DFT results

A neutral interstitial hydrogen atom in rhombohedral RbYIn<sub>2</sub>Cl<sub>6</sub> (R3, no. 146) (vs. pure elements, 30 atoms/cell) was studied in HSE06 hybrid DFT (remark: doubtful: it includes the strain energy of another functional's geometry), where its formation energy E<sub>f</sub> equals 1.74 eV.
A neutral vacant cadmium site in zinc-blende CdTe (F-43m, no. 216) (Cd-rich limit) was studied in r2SCAN+rVV10, where its formation energy E<sub>f</sub> equals 2.77 eV.
A neutral Nb vacancy in Cs2NbCl4I2 (I4/mmm) (36-atom cell, from the pure elements) was studied in DFT (PBEsol), where its formation energy E<sub>f</sub> equals 4.88 eV.
Within r2SCAN meta-GGA, a neutral vacant sulfur site in triclinic FeMo<sub>3</sub>S<sub>4</sub> (P-1, no. 2) (Wyckoff 2i, x = 0.14, y = 0.72, z = 0.89, sulfur-rich growth) is found to have a formation energy E<sub>f</sub> of 3.49 eV.
A neutral O vacancy in BaIr2O6 (P-31m) (27-atom cell, from the pure elements) was studied in r2SCAN meta-GGA (remark: doubtful), where its formation energy E<sub>f</sub> equals 2.86 eV.
Within DFT (PBEsol), a neutral vacant cadmium site (site 6 of 6) in trigonal Cd<sub>6</sub>S<sub>2</sub>SeTe<sub>3</sub> (P3m1, no. 156) (vs. pure elements, 36 atoms/cell) is found to have a formation energy E<sub>f</sub> of 2.69 eV.
Within OFR2, a neutral vacant silver site (next to 9 Ag and 3 Al) in trigonal Ag<sub>2</sub>Cu<sub>5</sub>Al<sub>5</sub> (P3m1, no. 156) (vs. pure elements, 48 atoms/cell) (remark: doubtful: it includes the strain energy of another functional's geometry) is found to have a formation energy E<sub>f</sub> of 0.37 eV.
A neutral vacant magnesium site (site 2 of 5) in monoclinic Mg<sub>13</sub>Co (C2/m, no. 12) (28-atom host supercell, Mg-rich regime) was studied in r2SCAN+rVV10, where its formation energy E<sub>f</sub> equals 1.02 eV.
A neutral interstitial hydrogen atom in tetragonal V<sub>5</sub>GaB<sub>2</sub> (I4/mcm, no. 140) (vs. pure elements, 32 atoms/cell) was studied in r2SCAN meta-GGA, where its formation energy E<sub>f</sub> equals -0.97 eV.
Within r2SCAN meta-GGA, a neutral lanthanum-on-calcium antisite in rhombohedral Ca<sub>2</sub>LaFeO<sub>6</sub> (R-3, no. 148) (vs. pure elements, 40 atoms/cell) (remark: not the ground state; doubtful) is found to have a formation energy E<sub>f</sub> of -2.21 eV.
Within r2SCAN meta-GGA, neutral interstitial ruthenium in monoclinic LaRuSn (C2/m, no. 12) (vs. pure elements, 36 atoms/cell) is found to have a formation energy E<sub>f</sub> of 1.98 eV.
Within DFT (PBEsol), neutral interstitial rhodium in tetragonal SrRhGa<sub>6</sub> (P4/mmm, no. 123) (vs. pure elements, 32 atoms/cell) is found to have a formation energy E<sub>f</sub> of -0.67 eV.
Within r2SCAN+rVV10, a neutral Cu vacancy (site 2 of 2) in NiCu2Si (I-4m2) (32-atom cell, from the pure elements) is found to have a formation energy E<sub>f</sub> of 0.68 eV.
A neutral vacant niobium site in hexagonal Ba<sub>4</sub>Nb<sub>2</sub>O<sub>9</sub> (P6<sub>3</sub>/m, no. 176) (Nb-rich limit) was studied in r2SCAN meta-GGA, where its formation energy E<sub>f</sub> equals 13.41 eV.
Within r2SCAN meta-GGA, a neutral vacant aluminum site in cubic ordered Ga<sub>0.25</sub>Al<sub>0.75</sub>As (P-43m, no. 215) (Al-rich limit) is found to have a formation energy E<sub>f</sub> of 4.61 eV.
A neutral vacant indium site (site 1 of 2) in monoclinic In<sub>3</sub>GaAl<sub>2</sub>Sb<sub>6</sub> (P2, no. 3) (vs. pure elements, 24 atoms/cell) was studied in TM (remark: doubtful: it includes the strain energy of another functional's geometry), where its formation energy E<sub>f</sub> equals 2.33 eV.
Within HSE06 hybrid DFT, a neutral vacant rhodium site in tetragonal BaRhPtIn<sub>2</sub> (P4/nmm, no. 129) (vs. pure elements, 30 atoms/cell) (remark: doubtful: it includes the strain energy of another functional's geometry) is found to have a formation energy E<sub>f</sub> of 0.99 eV.
A neutral vacant titanium site in cubic Al<sub>3</sub>TiN<sub>4</sub> (Pm-3m, no. 221) (Ti-rich limit) was studied in r2SCAN meta-GGA, where its formation energy E<sub>f</sub> equals 0.89 eV.
Within DFT (PBEsol), a neutral vacant aluminum site (10-fold site) in orthorhombic SrAl (Cmcm, no. 63) (32-atom host supercell, Al-rich regime) is found to have a formation energy E<sub>f</sub> of 1.07 eV.
A neutral Rh vacancy in MnRh (Pm-3m) (Rh-rich) was studied in r2SCAN meta-GGA, where its formation energy E<sub>f</sub> equals 1.27 eV.
Within r2SCAN meta-GGA, a neutral vacant strontium site in triclinic Sr<sub>2</sub>Sc<sub>2</sub>(B<sub>2</sub>O<sub>5</sub>)(BO<sub>3</sub>)<sub>2</sub> (P-1, no. 2) (Sr-rich limit) is found to have a formation energy E<sub>f</sub> of 10.31 eV.
A neutral manganese-on-boron antisite in hexagonal MnB<sub>2</sub> (P6/mmm, no. 191) (24-atom host supercell, Mn-rich regime) was studied in PET-OMat-S (machine-learned potential), where its formation energy E<sub>f</sub> equals 2.38 eV.
A neutral vacant nickel site in orthorhombic Ta<sub>2</sub>NiS<sub>5</sub> (Cmcm, no. 63) (Ni-rich limit) was studied in r2SCAN+rVV10, where its formation energy E<sub>f</sub> equals 1.26 eV.
Within DFT (PBEsol), a neutral vacant oxygen site (site 2 of 4) in triclinic AgSO<sub>4</sub> (P-1, no. 2) (vs. pure elements, 36 atoms/cell) is found to have a formation energy E<sub>f</sub> of 1.91 eV.
Within PET-OMat-S (machine-learned potential), a neutral Sn vacancy in CaYPt4Sn2 (P-6m2) (32-atom cell, from the pure elements) is found to have a formation energy E<sub>f</sub> of 2.57 eV.
A neutral Ta vacancy in GdTa7O19 (P-6c2) (site 12l at 0.03 0.33 0.16, Ta-rich) was studied in r2SCAN meta-GGA, where its formation energy E<sub>f</sub> equals 15.46 eV.
A neutral Br vacancy in Cs2NaFeBr6 (I4/mmm) (30-atom cell, from the pure elements) was studied in HSE06 hybrid DFT (remark: not the ground state; doubtful: it includes the strain energy of another functional's geometry), where its formation energy E<sub>f</sub> equals 1.05 eV.
Within HSE06 hybrid DFT, a neutral vacant carbon site (site 4 of 5) in rhombohedral NbSi<sub>4</sub>C<sub>5</sub> (R3m, no. 160) (vs. pure elements, 40 atoms/cell) (remark: doubtful: it includes the strain energy of another functional's geometry) is found to have a formation energy E<sub>f</sub> of 1.88 eV.
Within HSE06 hybrid DFT, a neutral interstitial hydrogen atom in trigonal Cs<sub>2</sub>IrPdO<sub>6</sub> (P-3m1, no. 164) (vs. pure elements, 30 atoms/cell) (remark: not the ground state; doubtful: it includes the strain energy of another functional's geometry) is found to have a formation energy E<sub>f</sub> of -1.29 eV.
Within DFT-LDA, a neutral nickel-on-silicon antisite (site 2 of 2) in orthorhombic Zr<sub>2</sub>NiSi<sub>3</sub> (Fmmm, no. 69) (vs. pure elements, 24 atoms/cell) (remark: doubtful: it includes the strain energy of another functional's geometry) is found to have a formation energy E<sub>f</sub> of 0.48 eV.
A neutral vacant tin site in monoclinic TiSn<sub>9</sub>O<sub>20</sub> (C2/m, no. 12) (Wyckoff 4i, x = 0.2, y = 0, z = 0.2, tin-rich growth) was studied in r2SCAN meta-GGA, where its formation energy E<sub>f</sub> equals 11.50 eV.
A neutral vacant niobium site in triclinic Ba<sub>9</sub>Nb<sub>10</sub>O<sub>30</sub> (P-1, no. 2) (Nb-rich limit) was studied in r2SCAN meta-GGA, where its formation energy E<sub>f</sub> equals 2.26 eV.